Simulation summary

BaSb3 (space group P21/c) by PBEsol → unit cell volume (Z = 4) 555.8 Å³
Co8PN (space group P-42m, No. 111) by PBEsol → unit cell volume 111.4 Å³, number of atoms in the cell 10
Li4Tb3SbS8 (space group R-3m, No. 166) by r2SCAN → unit cell volume (hexagonal axes) 987.8 Å³, number of formula units Z 3
MgCdSSe (space group Pmm2, No. 25) by PBE → unit cell volume 105.5 Å³, number of atoms in the cell 4, volume per atom 26.37 Å³
cubic ZnS by r2SCAN → unit cell volume 156.7 Å³, number of atoms in the cell 8, volume per atom 19.58 Å³
Y2NBi (space group P4/nmm, No. 129) by r2SCAN+rVV10 → unit cell volume 185.1 Å³, number of atoms in the cell 8
FePt3Ga (space group C2/c, No. 15) by r2SCAN+rVV10 → unit cell volume 288.6 Å³, number of atoms in the cell 20
GeSi7 (space group R3, No. 146) by PET-OMat-S (machine-learned potential) → unit cell volume (hexagonal axes) 450.8 Å³, number of formula units Z 3
WNi3 (space group P4/mmm, No. 123) by PBEsol → unit cell volume (4 atoms) 46.91 Å³
ZrNbSi (space group P-62m) by PBEsol → unit cell volume (Z = 3) 158.7 Å³, volume per atom 17.63 Å³
TaSbS4 (space group C2/m, No. 12) by r2SCAN+rVV10 → unit cell volume 1092 Å³, number of formula units Z 8
SrTiO3 (space group R-3, No. 148) by r2SCAN+rVV10 → unit cell volume (hexagonal axes) 392.7 Å³, number of formula units Z 6, volume per atom 13.09 Å³